monoclinic HfZrTi2O8 (space group No. 3)
functional: MACE-MPA-0 (machine-learned potential)
volume of the conventional unit cell: 158.2 Å³
number of formula units Z: 1
volume per atom: 13.19 Å³

monoclinic EuSn(AsO4)2 (space group No. 12)
functional: DFT (r2SCAN)
volume of the conventional unit cell: 341.5 Å³
number of atoms in the cell: 24

CsTmZnS3 (space group Cmcm)
functional: r²SCAN+rVV10
unit cell volume: 624.5 Å³
number of formula units Z: 4
volume per atom: 26.02 Å³

LiBiMoO6 (space group Imma)
functional: r²SCAN+rVV10
unit cell volume: 564.4 Å³
number of formula units Z: 4